Calculated properties

At the MACE-MPA-0 (machine-learned potential) level, Y3NiTe (P2_1/m) shows a shear modulus (Hill average) of 24.65 GPa, a Young's modulus (Hill average) of 63.79 GPa, a highest zone-centre vibration of the computed cell of 173.5 cm⁻¹, a Poisson's ratio (Hill average) of 0.294, a longitudinal speed of sound in a polycrystal of 3.831 km/s and a transverse speed of sound in a polycrystal of 2.071 km/s.
According to PET-OMat-S (machine-learned potential), BaAg2SiSe4 (I222) has a shear modulus (Hill average) of 12.39 GPa, a Young's modulus (Hill average) of 32.85 GPa, a highest zone-centre vibration of the computed cell of 391.6 cm⁻¹, a Poisson's ratio (Hill average) of 0.325, a longitudinal speed of sound in a polycrystal of 3.005 km/s and a transverse speed of sound in a polycrystal of 1.529 km/s.
At the PET-OMAD-S (machine-learned potential) level, Ti4SiC2S (P-6m2) shows a shear modulus (Hill average) of 121.9 GPa, a Young's modulus (Hill average) of 295.7 GPa, an elastic constant C11 of 297.8 GPa, an elastic constant C12 of 93.45 GPa, an elastic constant C13 of 109.9 GPa and an elastic constant C33 of 326.6 GPa.
At the DFT-PBEsol level, TiRuIrAl (F-43m) shows a shear modulus (Hill average) of 141.8 GPa, a Young's modulus (Hill average) of 356.8 GPa, an elastic constant C11 of 440.5 GPa, an elastic constant C12 of 149.0 GPa, an elastic constant C44 of 139.1 GPa and a Poisson's ratio (Hill average) of 0.259.
At the PET-MAD-S 1.6 (machine-learned potential) level, TiMo2Al (Ama2) shows a shear modulus (Hill average) of 96.37 GPa, a Young's modulus (Hill average) of 244.6 GPa, a Poisson's ratio (Hill average) of 0.269, a longitudinal speed of sound in a polycrystal of 6.517 km/s, a transverse speed of sound in a polycrystal of 3.664 km/s and an elastic Debye temperature of 487.6 K.
At the SevenNet-0 (machine-learned potential) level, Fe6CN2 (P-31m) shows a shear modulus (Hill average) of 63.65 GPa, a Young's modulus (Hill average) of 174.4 GPa, an elastic constant C11 of 285.6 GPa, an elastic constant C12 of 186.7 GPa, an elastic constant C13 of 186.9 GPa and an elastic constant C33 of 319.0 GPa.
According to PET-OMat-S (machine-learned potential), Sc3Ag3VTe8 (R-3m) has a shear modulus (Hill average) of 10.28 GPa, a Young's modulus (Hill average) of 28.58 GPa, an elastic constant C11 of 63.43 GPa, an elastic constant C12 of 29.17 GPa, an elastic constant C13 of 37.14 GPa and an elastic constant C33 of 57.95 GPa.
At the PET-OMAD-S (machine-learned potential) level, BeCd2STe2 (Cm) shows a shear modulus (Hill average) of 20.67 GPa, a Young's modulus (Hill average) of 54.65 GPa, a Poisson's ratio (Hill average) of 0.322, a longitudinal speed of sound in a polycrystal of 3.795 km/s, a transverse speed of sound in a polycrystal of 1.945 km/s and an elastic Debye temperature of 217.9 K.
At the PET-OMat-S (machine-learned potential) level, VMnAl2 (P4/mmm) shows a shear modulus (Hill average) of 77.13 GPa, a Young's modulus (Hill average) of 195.5 GPa, an elastic constant C11 of 298.1 GPa, an elastic constant C12 of 23.94 GPa, an elastic constant C13 of 108.5 GPa and an elastic constant C33 of 184.7 GPa.
According to PET-MAD-S 1.6 (machine-learned potential), Cu5Sb (C2/m) has a shear modulus (Hill average) of 27.23 GPa, a Young's modulus (Hill average) of 75.61 GPa, a Poisson's ratio (Hill average) of 0.388, a longitudinal speed of sound in a polycrystal of 4.055 km/s, a transverse speed of sound in a polycrystal of 1.732 km/s and an elastic Debye temperature of 245.4 K.
According to MACE-MPA-0 (machine-learned potential), Nb5In11 (P4mm) has a shear modulus (Hill average) of 26.99 GPa, a Young's modulus (Hill average) of 74.07 GPa, an elastic constant C11 of 127.2 GPa, an elastic constant C12 of 108.0 GPa, an elastic constant C13 of 71.65 GPa and an elastic constant C33 of 121.6 GPa.
According to DFT (LDA), AgIn3P2Te2 (P-4m2) has a shear modulus (Hill average) of 21.15 GPa, a Young's modulus (Hill average) of 56.69 GPa, an elastic constant C11 of 91.48 GPa, an elastic constant C12 of 35.35 GPa, an elastic constant C13 of 49.74 GPa and an elastic constant C33 of 79.93 GPa.